DFT-PBEsol run on Sc3Sb2Te (space group P-3m1) finished: unit-cell volume = 146.9 Å³, number of atoms in the cell = 6
HSE06+D3(BJ) run on ZrSn2Se6 (space group R-3) finished: unit-cell volume (hexagonal axes) = 668.2 Å³, number of atoms in the cell = 27, volume per atom = 24.75 Å³
DFT-r2SCAN run on BaZn2 (space group Imma) finished: unit-cell volume (12 atoms) = 308.9 Å³, volume per atom = 25.74 Å³
PBE+U run on ilmenite-type cobalt metastannate finished: unit-cell volume (hexagonal axes, 30 atoms) = 353.7 Å³
DFT-PBEsol run on KCdCO3F (space group P-6m2) finished: unit-cell volume = 97.68 Å³, number of atoms in the cell = 7
DFT-r2SCAN run on fluorite-type tin dioxide finished: unit-cell volume = 130.9 Å³, number of formula units Z = 4
DFT-r2SCAN run on Ba3SrI4Br4 (space group Pm) finished: unit-cell volume = 443.5 Å³, number of atoms in the cell = 12
DFT-PBEsol run on La2YMn4Sn4 (space group Immm) (remark: not the ground state) finished: unit-cell volume (22 atoms) = 487.2 Å³
DFT-PBE run on HgIn2S4 (space group Fd-3m) finished: unit-cell volume = 1350 Å³, number of atoms in the cell = 56
PET-OMat-S (machine-learned potential) run on Ti2MnRh2AuGa2 (space group P-4m2) finished: unit-cell volume = 116.1 Å³, number of formula units Z = 1
DFT-r2SCAN run on EuCo2Ga8 (space group Pbam) finished: unit-cell volume (Z = 4) = 700.0 Å³
r2SCAN+D3(BJ)-ATM+SOC run on Rb2SCl4IBr (space group I4mm) finished: unit-cell volume (18 atoms) = 536.2 Å³